{"formula": "K2BiCrSe4", "sg": "P2/m", "xc": "r2SCAN+rVV10", "Vzz at the Bi nucleus [×10²¹ V/m²]": 2.83, "EFG asymmetry parameter η at the Bi site": 0.41, "absolute value of eQV_zz/h at the bismuth nucleus [MHz]": 28.8, "max. NQR freq. (Bi) [MHz]": 4.74, "Vzz at the Cr nucleus [×10²¹ V/m²]": -0.88, "EFG asymmetry parameter η at the Cr site": 0.90}
{"formula": "rhombohedral Ag2Cl6Cs2Hg", "sg": "No. 166", "xc": "r2SCAN+rVV10", "Vzz at the Cs nucleus [×10²¹ V/m²]": 1.19, "EFG asymmetry parameter η at the Cs site": 0.00, "absolute value of eQV_zz/h at the cesium nucleus [MHz]": 0.098, "max. NQR freq. (Cs) [MHz]": 0.021, "Vzz at the Ag nucleus [×10²¹ V/m²]": 19.7, "EFG asymmetry parameter η at the Ag site": 0.00}
{"formula": "tetragonal La4S7", "sg": "No. 121", "xc": "DFT-r2SCAN", "Vzz at the La nucleus [×10²¹ V/m²]": 8.97, "EFG asymmetry parameter η at the La site": 0.43, "absolute value of eQV_zz/h at the lanthanum nucleus [MHz]": 44.7, "max. NQR freq. (La) [MHz]": 9.39}
{"formula": "CoIn6Bi2", "sg": "P-62m", "xc": "r2SCAN+rVV10", "Vzz at the Bi nucleus [×10²¹ V/m²]": 4.73, "EFG asymmetry parameter η at the Bi site": 0.68, "absolute value of eQV_zz/h at the bismuth nucleus [MHz]": 48.3, "max. NQR freq. (Bi) [MHz]": 7.73}
{"formula": "Ba2AmMoO6", "sg": "C2/m", "xc": "r2SCAN+U", "Vzz at the Ba nucleus [×10²¹ V/m²]": 3.55, "EFG asymmetry parameter η at the Ba site": 0.89, "absolute value of eQV_zz/h at the barium nucleus [MHz]": 20.3, "max. NQR freq. (Ba) [MHz]": 11.4, "Vzz at the Mo nucleus [×10²¹ V/m²]": -4.83}
{"formula": "tetragonal AgAs2CuSr", "sg": "No. 129", "xc": "DFT-r2SCAN", "Vzz at the Sr nucleus [×10²¹ V/m²]": 1.58, "EFG asymmetry parameter η at the Sr site": 0.00, "absolute value of eQV_zz/h at the strontium nucleus [MHz]": 11.7, "max. NQR freq. (Sr) [MHz]": 1.94, "Vzz at the Cu nucleus [×10²¹ V/m²]": 0.82, "EFG asymmetry parameter η at the Cu site": 0.00}
{"formula": "ScHfFe4", "sg": "F-43m", "xc": "DFT-r2SCAN", "Vzz at the Sc nucleus [×10²¹ V/m²]": 0.00, "Vzz at the Hf nucleus [×10²¹ V/m²]": 0.00, "Vzz at the Fe nucleus [×10²¹ V/m²]": -6.20, "EFG asymmetry parameter η at the Fe site": 0.00}
{"formula": "cubic InSbTi6", "sg": "No. 200", "xc": "DFT-r2SCAN", "Vzz at the Ti nucleus [×10²¹ V/m²]": 1.63, "EFG asymmetry parameter η at the Ti site": 0.19, "absolute value of eQV_zz/h at the titanium nucleus [MHz]": 9.75, "max. NQR freq. (Ti) [MHz]": 2.08, "Vzz at the In nucleus [×10²¹ V/m²]": 0.00, "Vzz at the Sb nucleus [×10²¹ V/m²]": 0.00}